Calculated properties

Task: estimate the HSE06 result for an interstitial hydrogen atom ($\mathrm{H_{i}}$) in β-trilithium tantalate.
Answer: E(+/-) - E$_{VBM}$ 4.71 eV and E$_{CBM}$ - E(+/-) 1.51 eV

Task: estimate the r²SCAN+rVV10 result for Hg3USe2F6 in C2/m.
Answer: hole effective mass along [100] 1.9 m_e, hole effective mass along b 2.1 m_e and m$_h$* (⊥ ab plane) 6.1 m_e

Task: estimate the HSEsol result for the Zr-Ta-Ir compound Zr$_2$TaIr in #131 (fixed Ti$_2$TaIr cell).
Answer: theoretical E$_{gap}$ 0.00 eV

Q: What does r2SCAN give for the (111) surface plane of zirconium cobalt boride Zr$_2$Co$_6$B in #225 (top layer ZrCo$_3$, then B)?
A: The direction-averaged surface stress (tensile positive) is 1.7 N/m.

Q: What does r2SCAN give for Hg$_2$Zn$_4$SeTe$_5$ in #156?
A: The V/N is 29.8 Å3/atom.

Task: estimate the PBEsol result for HfGaAl in Pmma.
Answer: lowest Γ-point phonon frequency excluding acoustic modes (imaginary reported as negative) 66.69 cm-1

Q: What does LDA give for the La-Ir-Al compound LaIr$_2$Al$_3$ in #191?
A: The formation energy is -0.73 eV/atom.

Q: What does HSE06 give for Ca$_2$Co$_2$CP$_2$ in #12?
A: The largest unsigned sphere-projected magnetic moment among cobalt sites is 1.20 Bohr magnetons.

Q: What does r2SCAN give for LiH2C5O4 in P-1?
A: The mean atoms-in-molecules (AIM) basin volume for Li is 3.1 Å³, the mean atoms-in-molecules (AIM) basin volume for H is 3.4 Å³, the mean atoms-in-molecules (AIM) basin volume for C is 8.3 Å³ and the mean atoms-in-molecules (AIM) basin volume for O is 17.4 Å³.

Q: What does r²SCAN+rVV10 give for Fddd TiGe2(111) on Pm-3n W(100)?
A: The interfacial work of separation is 4.06 J m-2, the shortest distance across the interface is 2.48 Å and the work function difference (TiGe$_2$ minus W) is 0.0475 eV.

Task: estimate the r2SCAN result for the Mn-Be compound MnBe$_{12}$ in #139.
Answer: elastic stiffness constant C$_{11}$ 347 GPa, elastic stiffness constant C$_{12}$ -3.3 GPa, elastic stiffness constant C$_{13}$ 16.4 GPa, elastic stiffness constant C$_{33}$ 305 GPa, elastic stiffness constant C$_{44}$ 111 GPa and elastic stiffness constant C$_{66}$ 120 GPa

Task: estimate the r2SCAN result for the neodymium vanadium germanide NdVGe$_3$ in #194.
Answer: unscreened plasma frequency 0.86 eV, rms Fermi velocity ⟨v_F²⟩^(1/2) 2.02 ×10⁵ m/s, product of resistivity and mean free path 157 ×10⁻¹⁶ Ω m², lowest free-carrier plasma energy 0.84 eV, max. plasma freq. 0.87 eV and product of resistivity and electron mean free path along the most favourable axis 146 ×10⁻¹⁶ Ω m²

Task: estimate the r²SCAN+U+rVV10 shifted to the HSE06 gap result for K2WBr2Cl4 in I4/m.
Answer: ordinary index n$_o$ at 589 nm (E ⊥ c) 2.08 and n$_c$(589 nm) 2.00

Q: What does PBEsol give for the hafnium ruthenium silicide HfRuSi in #62?
A: The formation energy is -0.95 eV/atom.

Q: What does r²SCAN+rVV10 give for PrHI$_2$ in #160?
A: The CBM effective mass is 0.89 m_e.

Task: estimate the r2SCAN result for the bismuth aluminum oxide BiAlO$_3$ in #14.
Answer: elastic stiffness constant C$_{11}$ 190 GPa, elastic stiffness constant C$_{12}$ 50.0 GPa, elastic stiffness constant C$_{13}$ 44.5 GPa, elastic stiffness constant C$_{22}$ 189 GPa, elastic stiffness constant C$_{23}$ 18.5 GPa and elastic stiffness constant C$_{33}$ 52.4 GPa

Q: What does r²SCAN with HSE06 band edges give for a magnesium atom occupying an aluminum lattice site ($\mathrm{Mg_{Al}}$) in barium aluminum niobium oxide BaAlNbO$_5$ in #15 (in the growth limit that most favours this defect) (remark: further charges may be stable)?
A: The charge-state -1 formation energy (E$_F$ at the VB maximum) is 2.86 eV.

Task: estimate the PBEsol result for the protactinium iridium boride Pa$_2$Ir$_6$B in #225.
Answer: compression modulus 280 GPa

Task: estimate the r2SCAN result for BaCu3Se3 in Pm-3n.
Answer: compression modulus 66 GPa

Q: What does r2SCAN give for MnPbAl2 in I4/mmm (on the lattice of MnGaAl2) (remark: without LO-TO splitting)?
A: The ω$_{max}$(Γ) is 379 cm-1.

Q: What does r2SCAN give for TaZn3 in P-6m2?
A: The formation energy is 0.05 eV/atom.

Task: estimate the r²SCAN+rVV10 result for Zr$_2$OS$_3$ in #11.
Answer: formation energy -2.26 eV/atom

Q: What does r2SCAN give for the Hf-Cu-Al compound HfCuAl in #74?
A: The mean net atomic charge of Hf from Bader analysis is 1.09 e, the mean net atomic charge of Cu from Bader analysis is -1.36 e and the mean net atomic charge of Al from Bader analysis is 0.27 e.

Task: estimate the r2SCAN result for Ac2CdOsO8 in P-1.
Answer: energy above the hull (EAH) 29 meV per atom, E$_{coh}$ 5.41 eV/atom, crystallographic density D$_x$ 8.50 g/cm3 and formation enthalpy with spin-orbit coupling -2.160 eV/atom

Task: estimate the r2SCAN result for lithium cadmium borate in #174.
Answer: Fröhlich α (electrons) 1.87, polaron binding energy for electrons 128 meV, m*$_{pol}$ (electron) 0.70 m_e, hole–LO-phonon Fröhlich coupling α$_h$ 3.89, hole-polaron binding energy E$_b$ 271 meV and polaron-renormalised hole mass 5.1 m_e

Task: estimate the HSE06 result for the Ca-Rh-Ni compound Ca$_2$Rh$_3$Ni in #166 ([1$\bar{1}$00] axis strained uniaxially by -1%).
Answer: V/N 16.8 Å3/atom

Task: estimate the HSE06 result for the barium iron aluminum oxide Ba$_3$Fe$_2$AlO$_9$ in #164.
Answer: largest unsigned sphere-projected magnetic moment among iron sites 3.52 Bohr magnetons and largest unsigned sphere-projected magnetic moment among oxygen sites 0.13 Bohr magnetons

Task: estimate the AM05 result for Mg6Ga2N in Fm-3m.
Answer: DOS within ~0.4 eV of E$_F$ 0.393 states/eV per atom and largest normal-mode wavenumber at the simulation cell's Brillouin-zone center 482.9 cm-1

Task: estimate the r2SCAN result for Ag and Y on each other's sites in Y-Ag compound YAg$_2$ in #139 (charge: 0).
Answer: defect formation energy E$_{form}$ of a closely spaced antisite pair 2.16 eV

Q: What does r2SCAN give for a neutral interstitial boron atom ($\mathrm{B_{i}}$) in aluminum germanide Al$_5$Ge in #65 (36 atoms per supercell)?
A: The DOS within ~0.4 eV of E$_F$ is 0.362 states/eV per atom.

Q: What does r2SCAN give for the Sr-Cu-In-Ga compound Sr$_2$Cu$_3$InGa$_4$ in #115?
A: The interband part of Im ε(ω) at a photon energy of 3 eV is 8.5 and the interband part of Im ε(ω) at a photon energy of 5 eV is 5.5.

Task: estimate the LDA result for gold ([110] axis strained uniaxially by +2.4%) (remark: doubtful: the k-mesh, or the interpolation on it, may be too coarse).
Answer: E(ε) − E(0) -0.480 meV per atom and uniaxial stress (tension positive) 0.384 GPa